{"formula": "MgMnSbO6", "sg": "#163", "xc": "r2SCAN+U", "vibrational entropy at 50 K [J/(mol K)]": 8.1, "vibrational entropy at 100 K [J/(mol K)]": 32.4, "vibrational entropy at 200 K [J/(mol K)]": 94.5, "vibrational entropy at 298 K [J/(mol K)]": 153.9, "vibrational entropy at 600 K [J/(mol K)]": 287.1, "vibrational entropy at 1000 K [J/(mol K)]": 396.0}
{"formula": "GeAsTe", "sg": "Pnna", "xc": "r2SCAN+rVV10", "vibrational entropy at 50 K [J/(mol K)]": 21.6, "vibrational entropy at 100 K [J/(mol K)]": 49.2, "vibrational entropy at 200 K [J/(mol K)]": 90.6, "vibrational entropy at 298 K [J/(mol K)]": 118.2, "vibrational entropy at 600 K [J/(mol K)]": 168.9, "vibrational entropy at 1000 K [J/(mol K)]": 207.0}
{"formula": "orthorhombic lithium thiogallate (LiGaS2)", "xc": "r²SCAN", "vibrational entropy at 50 K [J/(mol K)]": 8.4, "vibrational entropy at 100 K [J/(mol K)]": 28.4, "vibrational entropy at 200 K [J/(mol K)]": 68.8, "vibrational entropy at 298 K [J/(mol K)]": 100.8, "vibrational entropy at 600 K [J/(mol K)]": 165.2, "vibrational entropy at 1000 K [J/(mol K)]": 215.2}
{"formula": "Sc2(SeO3)(SeO4)(TeO3)", "sg": "P21/c", "xc": "r²SCAN", "vibrational entropy at 50 K [J/(mol K)]": 28, "vibrational entropy at 100 K [J/(mol K)]": 90, "vibrational entropy at 200 K [J/(mol K)]": 212, "vibrational entropy at 298 K [J/(mol K)]": 312, "vibrational entropy at 600 K [J/(mol K)]": 531, "vibrational entropy at 1000 K [J/(mol K)]": 711}
{"formula": "SrGeOS2", "sg": "#19", "xc": "r²SCAN", "vibrational entropy at 50 K [J/(mol K)]": 18.0, "vibrational entropy at 100 K [J/(mol K)]": 51.0, "vibrational entropy at 200 K [J/(mol K)]": 105.5, "vibrational entropy at 298 K [J/(mol K)]": 145.5, "vibrational entropy at 600 K [J/(mol K)]": 225.0, "vibrational entropy at 1000 K [J/(mol K)]": 286.5}
{"formula": "CuAlTiS4", "sg": "#74", "xc": "r²SCAN", "vibrational entropy at 50 K [J/(mol K)]": 12.6, "vibrational entropy at 100 K [J/(mol K)]": 49.0, "vibrational entropy at 200 K [J/(mol K)]": 125.3, "vibrational entropy at 298 K [J/(mol K)]": 184.1, "vibrational entropy at 600 K [J/(mol K)]": 298.2, "vibrational entropy at 1000 K [J/(mol K)]": 385.7}
{"formula": "Mg2Si", "sg": "Pnma", "lab value": "Mg2Si (Fm-3m): standard entropy = 75.799 J/(mol K) (298.15 K, calorimetry)", "xc": "r²SCAN", "vibrational entropy at 50 K [J/(mol K)]": 4.8, "vibrational entropy at 100 K [J/(mol K)]": 21.6, "vibrational entropy at 200 K [J/(mol K)]": 57.0, "vibrational entropy at 298 K [J/(mol K)]": 82.8, "vibrational entropy at 600 K [J/(mol K)]": 132.6, "vibrational entropy at 1000 K [J/(mol K)]": 170.1}
{"formula": "Mn2ZrGe4O12", "sg": "#125", "xc": "r2SCAN+U", "vibrational entropy at 50 K [J/(mol K)]": 19, "vibrational entropy at 100 K [J/(mol K)]": 80, "vibrational entropy at 200 K [J/(mol K)]": 220, "vibrational entropy at 298 K [J/(mol K)]": 346, "vibrational entropy at 600 K [J/(mol K)]": 621, "vibrational entropy at 1000 K [J/(mol K)]": 849}
{"formula": "V2C (divanadium carbide)", "sg": "#164", "lab value": "V2C (phase not stated): standard entropy = 51 J/(mol K) (298 K)", "xc": "r²SCAN", "vibrational entropy at 50 K [J/(mol K)]": 0.9, "vibrational entropy at 100 K [J/(mol K)]": 7.2, "vibrational entropy at 200 K [J/(mol K)]": 27.3, "vibrational entropy at 298 K [J/(mol K)]": 46.5, "vibrational entropy at 600 K [J/(mol K)]": 89.7, "vibrational entropy at 1000 K [J/(mol K)]": 126.0}
{"formula": "Ti2V2O7", "sg": "#1", "xc": "r2SCAN+U", "vibrational entropy at 50 K [J/(mol K)]": 10, "vibrational entropy at 100 K [J/(mol K)]": 41, "vibrational entropy at 200 K [J/(mol K)]": 119, "vibrational entropy at 298 K [J/(mol K)]": 191, "vibrational entropy at 600 K [J/(mol K)]": 352, "vibrational entropy at 1000 K [J/(mol K)]": 485}
{"formula": "zeolite Li-ABW (LiAlSiO4·H2O)", "xc": "r²SCAN", "vibrational entropy at 50 K [J/(mol K)]": 8, "vibrational entropy at 100 K [J/(mol K)]": 31, "vibrational entropy at 200 K [J/(mol K)]": 85, "vibrational entropy at 298 K [J/(mol K)]": 136, "vibrational entropy at 600 K [J/(mol K)]": 258, "vibrational entropy at 1000 K [J/(mol K)]": 366}
{"formula": "Na5UO6", "sg": "C2/m", "xc": "r²SCAN", "vibrational entropy at 50 K [J/(mol K)]": 19, "vibrational entropy at 100 K [J/(mol K)]": 71, "vibrational entropy at 200 K [J/(mol K)]": 188, "vibrational entropy at 298 K [J/(mol K)]": 283, "vibrational entropy at 600 K [J/(mol K)]": 475, "vibrational entropy at 1000 K [J/(mol K)]": 624}
{"formula": "Tutton salt Rb2Mn(SO4)2·6H2O", "xc": "r2SCAN+U", "vibrational entropy at 50 K [J/(mol K)]": 74, "vibrational entropy at 100 K [J/(mol K)]": 189, "vibrational entropy at 200 K [J/(mol K)]": 375, "vibrational entropy at 298 K [J/(mol K)]": 524, "vibrational entropy at 600 K [J/(mol K)]": 868, "vibrational entropy at 1000 K [J/(mol K)]": 1178}
{"formula": "garnet-type Mn3Fe2Ge3O12", "xc": "r2SCAN+U", "vibrational entropy at 50 K [J/(mol K)]": 26, "vibrational entropy at 100 K [J/(mol K)]": 102, "vibrational entropy at 200 K [J/(mol K)]": 264, "vibrational entropy at 298 K [J/(mol K)]": 402, "vibrational entropy at 600 K [J/(mol K)]": 700, "vibrational entropy at 1000 K [J/(mol K)]": 942}
{"formula": "ordered Fe3Ge0.5Si0.5", "sg": "#123", "xc": "r²SCAN", "vibrational entropy at 50 K [J/(mol K)]": 4.8, "vibrational entropy at 100 K [J/(mol K)]": 25.2, "vibrational entropy at 200 K [J/(mol K)]": 71.2, "vibrational entropy at 298 K [J/(mol K)]": 105.6, "vibrational entropy at 600 K [J/(mol K)]": 172.0, "vibrational entropy at 1000 K [J/(mol K)]": 222.0}
{"formula": "Cr2VS4", "sg": "#8", "xc": "r²SCAN", "vibrational entropy at 50 K [J/(mol K)]": 7.0, "vibrational entropy at 100 K [J/(mol K)]": 37.1, "vibrational entropy at 200 K [J/(mol K)]": 109.2, "vibrational entropy at 298 K [J/(mol K)]": 166.6, "vibrational entropy at 600 K [J/(mol K)]": 280.7, "vibrational entropy at 1000 K [J/(mol K)]": 368.2}